Calculated properties

| compound | symmetry | functional | result |
|---|---|---|---|
| ZnIn2SiN4 | No. 121 | DFT (r2SCAN) | cell volume V (16 atoms) 203.9 Å³ |
| Zn2SeTe | No. 115 | PBE+D3 | cell volume V 101.5 Å³; number of formula units Z 1 |
| ordered SnTaS0.5Se3.5 | No. 156 | rev-vdW-DF2 | cell volume V 285.0 Å³; number of atoms in the cell 12 |
| CuGaTiSe3 | No. 63 | DFT (r2SCAN) | cell volume V 488.4 Å³; number of atoms in the cell 24; volume per atom 20.35 Å³ |
| PtSSe | No. 11 | PBE+D3(BJ) | cell volume V (6 atoms) 111.5 Å³; volume per atom 18.58 Å³ |
| MgZn3Te4 | No. 121 | PET-MAD-S 1.6 (machine-learned potential) | cell volume V 475.7 Å³; number of formula units Z 2 |
| Al2B2AsP3 | No. 6 | PET-OMat-S (machine-learned potential) | cell volume V (Z = 1) 132.4 Å³ |
| ZrNbZn6 | No. 38 | DFT (r2SCAN) | cell volume V 748.7 Å³; number of atoms in the cell 48 |
| LuTaO4 | No. 88 | PET-OMat-S (machine-learned potential) | cell volume V (Z = 4) 288.3 Å³ |
| LaY2Ga3N6 | No. 5 | SOGGA | cell volume V (24 atoms) 333.7 Å³ |
| ZnGeTeO6 | No. 163 | DFT (r2SCAN) | cell volume V (18 atoms) 194.0 Å³ |
| Sr2Ga2S5 | No. 61 | r2SCAN+rVV10 | cell volume V 1666 Å³; number of formula units Z 8; volume per atom 23.14 Å³ |
| SrPtSn2Ge | No. 107 | hybrid DFT (HSE06) | cell volume V (10 atoms) 240.9 Å³; volume per atom 24.09 Å³ |
| simple cubic As | - | DFT (LDA) | cell volume V 19.78 Å³; number of atoms in the cell 1; volume per atom 19.78 Å³ |
| W3NbGeSi7 | No. 107 | DFT (PBEsol) | cell volume V (24 atoms) 331.3 Å³ |
| Cd7ZnSe8 | P3m1 | Stillinger-Weber (force field) | cell volume V 431.8 Å³; number of formula units Z 1 |